{"compound": "SrCa2Te3", "space_group": "Immm", "method": "r2SCAN+rVV10", "bulk elastic modulus [GPa]": 40}
{"compound": "barium calcium cobalt nitride BaCaCoN2", "space_group": "C2/m, #12", "method": "r²SCAN", "bulk elastic modulus [GPa]": 58}
{"compound": "calcium lanthanum telluride Ca5LaTe6", "space_group": "C2/m, #12", "method": "r2SCAN+rVV10", "bulk elastic modulus [GPa]": 44}
{"compound": "intermetallic Ti2AgAl3", "space_group": "Cmmm, #65", "method": "HSE06", "bulk elastic modulus [GPa]": 117}
{"compound": "intermetallic ZrRhCuAl", "space_group": "F-43m, #216", "method": "r²SCAN", "bulk elastic modulus [GPa]": 163}
{"compound": "La2(CN2)3", "space_group": "C2/c", "method": "r²SCAN", "bulk elastic modulus [GPa]": 82}
{"compound": "barium strontium mercury antimonide BaSrHgSb2", "space_group": "Cmc2_1, #36", "method": "r2SCAN+rVV10", "bulk elastic modulus [GPa]": 35}
{"compound": "intermetallic ScTa4Fe5", "space_group": "P4/mmm, #123", "method": "r²SCAN", "bulk elastic modulus [GPa]": 174}
{"compound": "intermetallic CrNi6Pd", "space_group": "P4/mmm, #123", "method": "r²SCAN", "bulk elastic modulus [GPa]": 186}
{"compound": "intermetallic HfNiGa2", "space_group": "Cmcm, #63", "method": "r²SCAN", "bulk elastic modulus [GPa]": 151}
{"compound": "In2ZnTeS3", "space_group": "P1, #1", "method": "r2SCAN+rVV10", "bulk elastic modulus [GPa]": 40}
{"compound": "SiSe (silicon monoselenide)", "space_group": "Cmc2_1, #36", "method": "r2SCAN+rVV10", "bulk elastic modulus [GPa]": 30}